Simulation summary

compound	space group	case	functional	remark	result
SrCa2Zn2In2	R-3m	-	DFT (r2SCAN)	-	K_0 34 GPa
Cu2DyP2	P-3m1	-	DFT (r2SCAN)	-	energy width of the hyperbolic regime 0.00 eV; CIELAB chroma C*_ab 1; L* 62; CIELAB red–green component -1; CIE 1976 colour parameter b* 1; smallest eigenvalue of the plasma frequency tensor 4.83 eV
non-crystalline Ge0.44As0.08Te0.24Se0.24	-	-	r²SCAN+rVV10	a learned potential made the glass; this method failed its lab check; its conductivities tend to be low	Allen-Feldman thermal conductivity at room temperature 0.175 W/m-K; thermal diffusivity κ/(ρc) at room temperature 0.126 mm²/s
PaCrTl2S4	P2/m	-	DFT (r2SCAN)	-	saturation magnetization 0.30 T; spin polarization at the Fermi level 84 %
NbWPd2	Pmmm	-	DFT-PBEsol	-	K_0 246 GPa
InCeBa3S6	R-3c	-	r²SCAN+rVV10	-	avg. Bader charge (Ba) 1.49 e; avg. Bader charge (Ce) 1.85 e; avg. Bader charge (In) 1.38 e; avg. Bader charge (S) -1.28 e
Mn4OF6	P42/nmc	-	r²SCAN+U and HSE06	-	static ε_r 11.5
Ba2PO3N	Pnma	hole transport	r²SCAN+SOC	-	peak relaxation-time-normalized power factor at room temperature 15 ×10¹⁰ W/(m K² s); peak relaxation-time-normalized power factor at 600 K 31 ×10¹⁰ W/(m K² s); peak relaxation-time-normalized power factor at 900 K 41 ×10¹⁰ W/(m K² s)
YAsSe	Pnma	-	DFT (r2SCAN)	-	average self-force constant of Y 118 N/m; average self-force constant of As 98 N/m; average self-force constant of Se 114 N/m
Ga10NiPr3	Pmmm	-	DFT (r2SCAN)	-	shortest Ga–Ga bond length 2.42 Å; distance between the nearest nickel and gallium atoms 2.48 Å; distance between the nearest praseodymium and gallium atoms 3.18 Å
ordered Mg0.75Zn0.25Zr3	P4/mmm	-	DFT (r2SCAN)	-	average Bader volume of Mg 6.6 Å³; average Bader volume of Zr 25.7 Å³; average Bader volume of Zn 23.2 Å³
hexagonal ZnIn2S4	P-3m1	-	r²SCAN+rVV10 and r²SCAN	-	Fröhlich α (electrons) 0.671; electron polaron binding energy 22 meV; electron polaron effective mass 0.25 m_e
CrSnMoO6	P42nm	at 300 K	r²SCAN+U	-	frequency at 50% cumulative lattice thermal conductivity for 100 nm grains 114 1/cm; frequency at 90% cumulative lattice thermal conductivity for 100 nm grains 274 1/cm
Y6C2N	C2/m	-	DFT (r2SCAN)	-	K_0 69 GPa
orthorhombic InS (010) on a wurtz-stannite Cu2MgSiSe4 (010) substrate	-	-	r²SCAN+rVV10	-	work of separation W_sep 0.424 J/m^2; shortest interatomic distance across the interface 2.27 Å; interfacial dipole 0.349 eV
La2MnRh3Sb4	P-4m2	-	r²SCAN+SOC	-	MAE per unit volume -0.20 MJ/m³; magnetocrystalline energy -0.28 meV per magnetic atom; spin part of the magnetisation 0.21 T